DFT results

DFT (r2SCAN) predicts that CaFe2O4-type MgAl₂O₄ (temperature: 600 K) has a median speed (heat carriers along the worst direction) of 3.5 km/s and a median lifetime (heat carriers along the worst direction) of 1.8 ps.

r²SCAN+rVV10 gives Rb6O2Se (space group P31m) (at 300 K) a median speed (heat carriers along the best direction) of 1.1 km/s and a median lifetime (heat carriers along the best direction) of 8.4 ps.

r²SCAN+rVV10 gives Al₂Si₄O₁₀(O₂) (space group No. 2) (temperature: 300 K) a median speed (heat carriers along the best direction) of 3.7 km/s and a median lifetime (heat carriers along the best direction) of 8.5 ps.

r²SCAN+U predicts that AgCr3O8 (space group C2/m) (at 600 K) has a median speed (heat carriers along the worst direction) of 1.3 km/s and a median lifetime (heat carriers along the worst direction) of 1.4 ps.

r²SCAN+rVV10 gives InAlS₂ (space group No. 12) (temperature: 300 K) a median speed (heat carriers along the best direction) of 2.7 km/s and a median lifetime (heat carriers along the best direction) of 1.6 ps.

DFT (r2SCAN) predicts that ZnIn₂O₄ (space group No. 62) (temperature: 600 K) has a median speed (heat carriers along the best direction) of 2.0 km/s and a median lifetime (heat carriers along the best direction) of 3.6 ps.

r²SCAN+rVV10 gives ScSiTe3 (space group P-31m) (at 600 K) a median speed (heat carriers along the best direction) of 1.7 km/s and a median lifetime (heat carriers along the best direction) of 13 ps.

r²SCAN+rVV10 predicts that BiAlO3 (space group R-3) (at 600 K) has a median speed (heat carriers along the worst direction) of 1.9 km/s and a median lifetime (heat carriers along the worst direction) of 77 ps.

DFT (r2SCAN) gives Pt₂Si (space group No. 139) (temperature: 600 K) a median speed (heat carriers along the best direction) of 1.8 km/s and a median lifetime (heat carriers along the best direction) of 5.7 ps.

r²SCAN+rVV10 gives PdS₂ (space group No. 12) (temperature: 300 K) a median speed (heat carriers along the worst direction) of 1.2 km/s and a median lifetime (heat carriers along the worst direction) of 35 ps.

r²SCAN+U predicts that Ba₂MnO₄ (space group No. 139) (temperature: 300 K) has a median speed (heat carriers along the best direction) of 2.5 km/s and a median lifetime (heat carriers along the best direction) of 5.4 ps.

DFT (r2SCAN) predicts that ScP₃O₉ (space group No. 9) (temperature: 300 K) has a median speed (heat carriers) of 2.6 km/s.

DFT (r2SCAN) predicts that stillwellite-type BaBPO₅ (temperature: 300 K) has a median speed (heat carriers along the worst direction) of 2.0 km/s and a median lifetime (heat carriers along the worst direction) of 8.7 ps.

r²SCAN+rVV10 gives SnP₂S₆ (space group No. 146) (temperature: 600 K) a median speed (heat carriers along the worst direction) of 1.7 km/s and a median lifetime (heat carriers along the worst direction) of 16 ps.

r²SCAN+rVV10 predicts that Ba₂SrAl₂As₄ (space group No. 12) (temperature: 600 K) has a median speed (heat carriers along the worst direction) of 1.5 km/s and a median lifetime (heat carriers along the worst direction) of 7.2 ps.

DFT (r2SCAN) predicts that La(CO₃)(OH) (space group No. 19) (temperature: 300 K) has a median speed (heat carriers) of 2.5 km/s.